Calculated properties

Q: What does DFT-r2SCAN give for tetragonal Mo$_{5}$TiGe$_{2}$ (P$\bar{4}$m2)?
A: The energy above hull is 0.0 meV/atom, the cohesive energy is 5.37 eV/atom, the states at Fermi level is 0.45 per eV per atom, the unenhanced Sommerfeld coefficient is 8.40 mJ/(mol K²) and the density is 9.30 g/cm³.

Task: estimate the r2SCAN+rVV10 result for orthorhombic Bi$_{2}$SnIn$_{2}$Ca (Pmc2$_{1}$).
Answer: energy above hull 109 meV/atom, cohesive energy 2.92 eV/atom, states at Fermi level 0.41 per eV per atom, unenhanced Sommerfeld coefficient 5.76 mJ/(mol K²), density 7.42 g/cm³ and formation energy with spin-orbit coupling -0.230 eV/atom